Calculated properties

CaIn2Sn2 in Cmcm by r2SCAN -> resistivity times mean free path along worst axis 14.0 ×10⁻¹⁶ Ω m²